Simulation summary

## CaMgAl$_{4}$ (F-43m)
DFT-LDA results
volume of the conventional unit cell: 462.5 Å³
number of atoms in the cell: 24